Ag2Si (space group Immm) by DFT (LDA) => E_form 0.18 eV per atom
Cd4 Se6 Si1 (space group Cc) by r²SCAN+rVV10 => E_form -0.68 eV per atom
Pd4Cd5 (space group C2/m) by PET-MAD-S 1.6 (machine-learned potential) => E_form -0.37 eV per atom
WPt2Ni (space group I4/mmm) by SevenNet-l3i5 (machine-learned potential) => E_form -0.34 eV per atom